DFT-r2SCAN predicts that Co₅Si [Cmmm, #65] (no spin) (remark: doubtful: it includes the strain energy of another functional's geometry) has an E − E(FM start) of 233.3 meV per Co atom.